First-principles data

crystal; space group; theory; net spin moment (with spin-orbit coupling) [μB per formula unit]
triclinic Cu₂V₃Sb(PO₄)₆; No. 1; r2SCAN+U; 4.00
monoclinic Hf₄NiCuAs₂; No. 6; r²SCAN; 0.20
monoclinic CaLa₃Ir; No. 5; r²SCAN; 0.37
trigonal CuIr₂O₆; No. 150; r²SCAN; 1.78
rhombohedral Y₇RuI₁₂; No. 148; r2SCAN+rVV10; 1.00
Ba3PaV2O9; Cm; r2SCAN+U; 3.00
trigonal NaAgIrCl₆; No. 163; r²SCAN; 0.63
triclinic Mn₃TiSb₂(PO₄)₆; No. 1; r2SCAN+U; 3.00
tetragonal Y₄CBi₂; No. 139; r2SCAN+rVV10; 0.63